Computed values

SnS$_2$ (space group Fd$\bar{3}$m), As-on-S substitution (As$_\text{S}$); r2SCAN, against HSE06's band edges; peak of the defect's emission: 0.42 eV; defect's classical barrier to capture: 0.11 eV